Calculated properties

Formula	Space group	Functional	K_0 [GPa]
Li2HgSiTe4	I-42m	r2SCAN+rVV10	31